crystal & space group & functional & permittivity at 633 nm (ε1) & permittivity at 633 nm (ε2) \\
\hline
CoGa2Al6 & Immm & r²SCAN & 23 & 21 \\
CaZrSb (calcium zirconium antimonide) & #139 & r²SCAN+rVV10 & 3.3 & 7.8 \\
ScGa4 intermetallic & #74 & r²SCAN & -19 & 39 \\
La3AuGa3Ge2 & P-62m & r²SCAN & 1.6 & 28 \\
Mg4AgGa5 intermetallic & #123 & r²SCAN & -13 & 13 \\
NbMnSi & P-62m & r²SCAN & 3.8 & 22 \\
Zr4Ti intermetallic & #72 & r²SCAN & -0.41 & 24 \\
ZrIn5 & P4/mmm & r²SCAN & -19 & 36 \\
Ag5Al3 intermetallic & #25 & r²SCAN & -22 & 16 \\
Sc2Ni3Si5 (scandium nickel silicide) & #72 & r²SCAN & 2.9 & 20 \\
AgIn2Sn intermetallic & #123 & r²SCAN & -40 & 17 \\
Y2Cu7Al3 intermetallic & #10 & r²SCAN & -7.8 & 8.5 \\
Y4PtTe3 & Cmmm & r²SCAN+rVV10 & 6.2 & 5.2 \\
WRu3 intermetallic & #44 & r²SCAN & 0.94 & 44 \\
VNi6Zn intermetallic & #123 & r²SCAN & -16 & 38 \\
In2Ga3Sn & C2/c & r²SCAN & -41 & 24 \\
Mg4Rh2CuAu intermetallic & #166 & r²SCAN & -8.7 & 11 \\
BaBi4O6Br2 & #139 & r²SCAN+rVV10 & 6.6 & 1.1 \\
CaCuSn intermetallic & #187 & r²SCAN & 8.9 & 25 \\
V2WRh9 & P4/mmm & r²SCAN & -0.50 & 62 \\
Ta5W4Pt intermetallic & #123 & r²SCAN & -3.9 & 23 \\
ZrZn3 intermetallic & #59 & r²SCAN & -1.2 & 13 \\
Au5As & Amm2 & r²SCAN & -18 & 20 \\
YRh4Ga6 intermetallic & #187 & r²SCAN & -5.4 & 18 \\
NbRuAs (niobium ruthenium arsenide) & #62 & r²SCAN & 8.4 & 29 \\
SmRhBi intermetallic & #62 & r²SCAN & 6.6 & 13 \\
LaNiGa11 intermetallic & #12 & r²SCAN & -24 & 35 \\
Ta5Nb6Rh intermetallic & #65 & r²SCAN & -8.8 & 25 \\
Ba2Cu3As4 (barium copper arsenide) & #72 & r²SCAN & 10 & 15 \\
RbAu4Ga4 intermetallic & #87 & r²SCAN & 2.1 & 32 \\
Cu2PtS4 & Imma & r²SCAN & 7.0 & 14 \\
Y5Rh4Ga intermetallic & #123 & r²SCAN & -4.2 & 12 \\